crystal; space group; theory; result
Ba2SeO5; Pnma, orthorhombic; DFT (r2SCAN); "ρ_calc 5.76 g cm⁻³; energy above the convex hull of competing phases 36 meV per atom; E_coh per atom 4.66 eV/atom"
Sr3ZnTa2O9 (strontium zinc tantalate); P-3m1, trigonal; DFT (r2SCAN); bulk modulus (K) 162 GPa
YRh4Ga3; R-3m, rhombohedral; DFT (r2SCAN); "electric field gradient Vzz at Y -2.78 ×10²¹ V/m²; quadrupole asymmetry parameter for yttrium 0.00"
BiF4; I41/amd, tetragonal; DFT (r2SCAN); "reflection dip wavelength λ_dip 680 nm; reflectance at the dip 2 %"